{"compound": "orthorhombic Al₂HfO₅ (aluminum hafnium oxide)", "space_group": "#63", "method": "HSE06", "optical dielectric constant": 3.22, "optical index n": 1.79, "birefringence": 0.067, "normal-incidence reflectance below the band gap": 0.081, "electronic polarizability [Å³ per formula unit]": 8.97}
{"compound": "monoclinic La₃SnO (lanthanum tin oxide)", "space_group": "#12", "method": "r2SCAN+rVV10", "44 component of the elastic stiffness tensor in Voigt notation [GPa]": 43.4, "55 component of the elastic stiffness tensor in Voigt notation [GPa]": 26.1, "66 component of the elastic stiffness tensor in Voigt notation [GPa]": 20.7, "15 component of the elastic stiffness tensor in Voigt notation [GPa]": -6.5, "25 component of the elastic stiffness tensor in Voigt notation [GPa]": -15.7, "35 component of the elastic stiffness tensor in Voigt notation [GPa]": 8.8}
{"compound": "monoclinic ordered InAs₀.₅P₀.₅", "space_group": "#8", "method": "r2SCAN", "V/N [A^3/atom]": 27}
{"compound": "monoclinic CuAl₂CrTi₂S₈", "space_group": "#8", "method": "r2SCAN", "n(Cu 3d) per atom summed over filled states": 9.7, "Cu 3d-band center vs. E_F (occupied states) [eV]": -2.71, "n(Al 3p) per atom summed over filled states": 1.6, "n(Cr 3d) per atom summed over filled states": 4.7, "Cr 3d-band center vs. E_F (occupied states) [eV]": -3.34, "n(Ti 3d) per atom summed over filled states": 2.7}